Simulation summary

crystal & space group & system & functional & remark & result \\
\hline
Li₄BeN₂ & #166 & - & DFT-r2SCAN & - & r2SCAN band gap without spin-orbit coupling 2.50 eV \\
Y₅PdSb₂ & #62 & - & r²SCAN+rVV10 & - & magnetic moment on the palladium atom 0.04 μB \\
WMoSn & #139 & +1% equibiaxial strain in (001), other strain components zero & CHGNet 0.3.0 (machine-learned potential) & doubtful: it relaxed to a cell whose proportions differ from the given one's by over 8% & frequency of the lowest Γ-point optical mode (negative values denote imaginary frequencies) 35.57 cm-1 \\
NbSnSb & #70 & Sb-121 Mossbauer data & DFT-r2SCAN & - & Sb isomer shift δ (vs. InSb) -0.05 mm/s; antimony nuclear quadrupole coupling e²Qq 6.66 mm/s; electric field gradient Vzz at Sb -15.2 ×10²¹ V/m²; quadrupole asymmetry parameter for antimony 0.71 \\
SrYCuTe₃ & #63 & valence-band holes & r²SCAN + SOC & The undoped crystal's own electrons and holes change the coefficient by 10 μV/K or more up to 10¹⁹ per cm³ at 900 K, and the second set's often at heavier doping and lower temperature too. Those values hang on the gap, and on giving electrons and holes the same relaxation time. r2SCAN usually makes a gap too narrow. HSE06 gives these bands a gap of 0.97 eV & Seebeck coefficient S at T = 300 K and doping concentration 1e+18 cm⁻³ 391 μV/K; Seebeck coefficient S at T = 300 K and doping concentration 1e+19 cm⁻³ 207 μV/K; Seebeck coefficient S at T = 300 K and doping concentration 1e+20 cm⁻³ 92 μV/K; Seebeck coefficient S at T = 300 K and doping concentration 1e+21 cm⁻³ 24 μV/K \\
TiNbCP & P-6m2 & - & DFT-r2SCAN & - & color coordinate L* 77; CIE 1976 a* coordinate 0.00; b* (CIELAB color) 4; colour coordinate C* (CIELAB) 4 \\
Mn₆O₅F₇ & #38 & - & r²SCAN+U & - & stiffness matrix element C11 229 GPa; stiffness matrix element C12 74.3 GPa; stiffness matrix element C13 119 GPa; stiffness matrix element C22 159 GPa; stiffness matrix element C23 25.5 GPa; stiffness matrix element C33 376 GPa \\
lindbergite (MnC₂O₄·2H₂O) & - & - & r²SCAN+U+rVV10 & - & E_hull 49 meV atom⁻¹; crystal density 2.45 g/cm3 \\